Co6CuP4 (P-6m2) by DFT (r2SCAN) → total magnetic moment per atom 0.0 Bohr magnetons per atom
La3Zn3Si (Imm2) by DFT (r2SCAN) → total magnetic moment per atom 0.0 Bohr magnetons per atom
KCuIn2Se4 (I-42m) by r2SCAN+rVV10 → total magnetic moment per atom 0.0 Bohr magnetons per atom
MoCoB2 (Pnma) by DFT-PBEsol → total magnetic moment per atom 0.0 Bohr magnetons per atom